DFT results

Bi2S2BrI (space group Pmm2) | HSE06+D3 | theoretical band gap 2.0 eV
Cs2PoBr2Cl4 (space group I4/mmm) | r2SCAN | theoretical band gap 3.2 eV